Simulation summary

orthorhombic AlLa3O6 [Cmc2_1, no. 36]
functional: r2SCAN+rVV10
total spin moment: 0.00 μB per formula unit

rhombohedral Ni2CoRh3 [R32, no. 155]
functional: GGA-PBEsol
remark: another spin order may be lower
magnetic moment per formula unit: 5.30 μB

Pb2MnReO6 [I4mm]
functional: r2SCAN+U
magnetic moment: 0.00 μB per formula unit

rhombohedral SnSr4O6 [R-3c, no. 167]
functional: HSE
net magnetic moment: 0.00 μB/formula unit

cubic Fe8CaAs25 [Pm-3, no. 200]
functional: r²SCAN
net moment: 0.00 μB/formula unit

rhombohedral HfCrCN [R3m, no. 160]
functional: GGA-PBEsol
remark: not the ground state
total spin moment: 2.22 μB per formula unit

tetragonal In5MnHf [P4/mmm, no. 123]
functional: r²SCAN
total magnetic moment: 0.00 μB/formula unit

rhombohedral NbFeBiSrO6 [R3, no. 146]
functional: mBEEF
remark: another spin order may be lower
magnetic moment per formula unit: 4.0 μB

tetragonal Co2YBaO5 [P4/mmm, no. 123]
functional: r2SCAN+U
net moment: 0.00 μB/formula unit

orthorhombic BiAg5S4 [Cmc2_1, no. 36]
functional: r2SCAN+D4
total spin moment: 0.00 μB per formula unit

Na3InCl6 [Cmcm]
functional: r2SCAN+rVV10
total magnetic moment per formula unit: 0.00 μB

tetragonal Cd4O3S [I-42m, no. 121]
functional: r²SCAN
magnetic moment per formula unit: 0.00 μB

CaLaMgAg [F-43m]
functional: r²SCAN
magnetic moment: 0.00 μB per formula unit

orthorhombic MgCaGe [Pnma, no. 62]
functional: r2SCAN+rVV10
magnetic moment: 0.00 μB per formula unit

orthorhombic NpLi3Se4 [Fmmm, no. 69]
functional: HSE
remark: another spin order may be lower
magnetic moment per formula unit: 2.0 μB

orthorhombic Ni3CoHf2Si4 [C222, no. 21]
functional: LDA
remark: doubtful: the smearing may have much effect on the result
total magnetic moment per formula unit: 0.00 μB

monoclinic Ni3Pd2 [Pm, no. 6]
functional: AM05
remark: another spin order may be lower
total magnetic moment per formula unit: 2.71 μB

BaSrLa2O4 [P4/mmm]
functional: r²SCAN
total magnetic moment per formula unit: 0.00 μB

monoclinic Al2Fe8Si [C2/m, no. 12]
functional: r²SCAN
magnetic moment: 17.58 μB per formula unit

hexagonal Sn3Mn5 [P6_3/mcm, no. 193]
functional: MS2
net moment per formula unit: 16.01 μB

hexagonal Ni3Mn [P6_3/mmc, no. 194]
functional: r²SCAN
magnetic moment: 5.66 μB per formula unit

hexagonal PdLaSb [P6_3mc, no. 186]
functional: r2SCAN+rVV10
total spin moment per formula unit: 0.00 μB

LiRhBeAl [F-43m]
functional: GGA-PBE
magnetic moment: 0.00 μB/formula unit

tetragonal Nb2LaRb2O7Cl [P4/mmm, no. 123]
functional: r2SCAN+rVV10
magnetic moment per formula unit: 0.00 μB

cubic ZrCaF6
functional: r²SCAN
net magnetic moment: 0.00 μB/formula unit

monoclinic IrY4I5 [C2/m, no. 12]
functional: r2SCAN+rVV10
remark: the magnetic order is undecided
magnetic moment per formula unit: 1.16 μB

monoclinic Au4HfSc [C2/m, no. 12]
functional: GGA-PBEsol
magnetic moment: 0.00 μB/formula unit

hexagonal CoGd8Mg3 [P6_3mc, no. 186]
functional: PBE+U
remark: another spin order may be lower
magnetic moment: 60.40 μB/formula unit

rhombohedral Pu3Na3SbSe8 [R-3m, no. 166]
functional: r2SCAN+rVV10
net moment per formula unit: 14.00 μB

CaZnSeS [P3m1]
functional: HSE
magnetic moment: 0.00 μB/formula unit

orthorhombic HgCuSeCl [Pbam, no. 55]
functional: r²SCAN
net magnetic moment: 0.00 μB/formula unit

tetragonal PbYbLa2 [P4/mmm, no. 123]
functional: r²SCAN
remark: the magnetic order is undecided
total magnetic moment: 0.47 μB per formula unit